Simulation summary

When Sn2MgSe4 (C2, monoclinic) is calculated with r²SCAN+rVV10, the m_h* along b is 0.39 m_0, the hole eff. mass (a direction) is 0.65 m_0 and the hole effective mass perpendicular to the ab plane is 3.5 m_0.
We ran r²SCAN on InAgF6 (R-3, rhombohedral) and found that its effective hole mass parallel to the ab plane is 16 m_0.
When VOF (Ama2) is calculated with r²SCAN+U, the hole eff. mass (a direction) is 1.9 m_0, the m*_h,∥c is 3.3 m_0 and the m_h* along b is 6.2 m_0.
We ran r²SCAN+rVV10 on ordered RbSr0.5Ca0.5Br3 (P2_1/c, monoclinic) and found that its m* of holes at 2° from the a-axis is 6.2 m_0, its hole eff. mass (2° from ab-plane normal) is 11 m_0 and its m_h* along b is 14 m_0.
When Sillén X1 phase BiBaO2Br is calculated with r²SCAN, the hole eff. mass (a direction) is 1.3 m_0 and the m*_h,∥c is 3.3 m_0.
When LiAgMnCl6 (P-31c) is calculated with r²SCAN+U, the effective hole mass parallel to the ab plane is 1.1 m_0 and the m*_h,∥c is 0.80 m_0.
We ran r²SCAN on BiGd3O7 (Cmcm, orthorhombic) and found that its hole eff. mass (a direction) is 0.95 m_0, its m_h* along b is 3.8 m_0 and its m*_h,∥c is 7.4 m_0.
We ran r²SCAN+U on Co3(PO4)2·H2O (P2_1/c, monoclinic) and found that its m_h* along b is 13 m_0 and its hole eff. mass (a direction) is 38 m_0.
When UTl2RbSe4 (P2/m, monoclinic) is calculated with r²SCAN+rVV10, the m* of holes at 9° from the a-axis is 0.71 m_0, the m_h* along b is 1.4 m_0 and the hole eff. mass (9° from ab-plane normal) is 7.4 m_0.
We ran r²SCAN on Na4P4O12·4H2O (P-1) and found that its effective mass of holes at an angle of 15° to [1−10] is 11 m_0 and its effective mass of holes at an angle of 19° to [110] is 29 m_0.
We ran r²SCAN on lanthanum(III) fluoride (P6_3cm, hexagonal) and found that its effective hole mass parallel to the ab plane is 9.3 m_0 and its m*_h,∥c is 1.0 m_0.
We ran r²SCAN+rVV10 on CuCsSeBr6 (C2, monoclinic) and found that its m_h* along b is 8.4 m_0 and its effective mass of holes at an angle of 19° to [10−1] is 18 m_0.